NbV2As [Ama2] by PBEsol -> conventional cell volume 225.0 Å³, number of formula units Z 4